DFT (PBEsol) gives NRuTa (space group P4/nmm, No. 129) a unit cell volume of 70.75 Å³, a number of atoms in the cell of 6 and a volume per atom of 11.79 Å³.
DFT (PBEsol) predicts that AgTa2 (space group P4/nmm, No. 129) has a unit cell volume (6 atoms) of 103.7 Å³.